Computed values

We ran DFT (r2SCAN) on Ir6InB5 [C2/m, No. 12] and found that its cell volume (24 atoms) is 302.6 Å³ and its volume per atom is 12.61 Å³.
We ran PET-OMat-S (machine-learned potential) on V3Re5 [P4/mmm, No. 123] and found that its cell volume (Z = 1) is 114.5 Å³ and its volume per atom is 14.31 Å³.
When t-HfO2 is calculated with DFT-PBEsol, the cell volume (Z = 2) is 64.74 Å³.
We ran DFT (r2SCAN) on Sc6Zr3S2O [C2/m, No. 12] and found that its cell volume (Z = 2) is 490.4 Å³ and its volume per atom is 20.43 Å³.
When Mg2Zn3O5 [R3m, No. 160] is calculated with DFT-PBEsol, the cell volume (hexagonal axes) is 355.1 Å³ and the number of atoms in the cell is 30.
When C4Br4S3 [P-1, No. 2] is calculated with HSE06+D3, the cell volume (22 atoms) is 552.7 Å³.
When YNi [Pm-3m, No. 221] is calculated with WC, the cell volume is 37.04 Å³, the number of formula units Z is 1 and the volume per atom is 18.52 Å³.
We ran DFT (r2SCAN) on Mn2Fe2O5 [C2/m, No. 12] and found that its cell volume is 391.7 Å³ and its number of formula units Z is 4.